Simulation summary

* Ba2AuAlO4 (P4/mmm): PBEsol unit cell volume (8 atoms) 122.7 Å³
* CdMgS$_2$ (R3m, #160): PBE unit cell volume (hexagonal axes) 294.4 Å³, number of formula units Z 3